At the DFT (r2SCAN) level, Pr3 Tl1 [Pm-3m] (remark: metallic, and in good metals electrons carry most of the heat) shows a K/μ of 1.79, a longitudinal elastic wave velocity (v_l) of 2.96 km/s, a transverse wave speed c_T of 1.68 km/s, an average acoustic velocity of 1.86 km/s, a Debye temperature of 175 K and a minimum lattice thermal conductivity κ_min of 0.35 W m⁻¹ K⁻¹. According to DFT (r2SCAN), PdU2S4 [Fdd2] has an absolute difference between majority- and minority-spin VBM energies of 0.11 eV and an energy separation between the spin-up and spin-down conduction band minima of 0.93 eV. According to DFT (r2SCAN), Au1 Cr1 Ti2 [P4/mmm] (remark: metallic, and in good metals electrons carry most of the heat) has a K/μ of 2.70, a longitudinal elastic wave velocity (v_l) of 4.71 km/s, a transverse wave speed c_T of 2.35 km/s, an average acoustic velocity of 2.63 km/s, a Debye temperature of 315 K and a minimum lattice thermal conductivity κ_min of 0.85 W m⁻¹ K⁻¹. According to DFT (r2SCAN), Gd3 O6 Y1 [Cmc21] has an electron effective mass m* of 4.00 m_e. According to DFT (r2SCAN), Ag1 Ga2 Zr1 [P4/mmm] has a lowest optical-branch frequency at the BZ center (negative for an imaginary mode) of 90.88 cm^-1. At the DFT (r2SCAN) level, Au4 Cu3 Pd1 [P4/mmm] shows a density of states at the Fermi level of 0.30 per eV per atom. According to PET-MAD-S 1.6 (machine-learned potential), Cu1 Ti5 [Cmmm] (on the lattice of V5Cu) has a lowest optical-branch frequency at the BZ center (negative for an imaginary mode) of 101.9 cm^-1. At the r²SCAN with HSE06 band edges level, a B antisite on the S site in B2 S6 Sr3 [C2/c] (site 8f at 0.22 0.31 0.78, in the growth that favours it most) (remark: further charges may be stable) shows a ΔE_f(q = +3) with the Fermi energy at the VBM of 1.49 eV, a ΔE_f(q = +2) with the Fermi energy at the VBM of 2.04 eV, a ΔE_f(q = 0) with the Fermi energy at the VBM of 4.52 eV, a ΔE_f(q = -1) with the Fermi energy at the VBM of 7.15 eV and a ΔE_f(q = -2) with the Fermi energy at the VBM of 10.43 eV. At the r²SCAN+U level, B7 F1 Mn3 O13 [R3c] (at 300 K) shows a cubic anharmonic force as a percentage of the harmonic force at classical thermal displacements of 10, a percentage contribution of four-phonon processes to the scattering of heat-carrying phonons of 4 and a 100 × κ_C/(κ_P + κ_C) of 6. At the DFT (r2SCAN) level, Mg6PdZn5 [P2/m] shows an optical reflectivity R at 450 nm of 81 %, an optical reflectivity R at 550 nm of 84 %, an optical reflectivity R at 633 nm of 85 % and an optical reflectivity R at 650 nm of 85 %. According to DFT (r2SCAN), Ba2 In1 Pt4 Sn3 [P-4m2] has a N(E_F) with SOC of 0.58 per eV per atom. At the r²SCAN+U level, O3 Ti1 V1 [R3c] (at 300 K) shows a frequency at 50% cumulative lattice thermal conductivity of 107 cm^-1 and a frequency at 90% cumulative lattice thermal conductivity of 240 cm^-1.